{"formula": "lithium aluminum gallium selenide Li₂AlGaSe₄", "sg": "P4̄2m", "xc": "DFT-LDA", "remark": "doubtful: it includes the strain energy of another functional's geometry", "energy relative to the composition-weighted average of LiGaSe₂ and LiAlSe₂ in their P4̄m2 forms [meV per atom]": 0.789}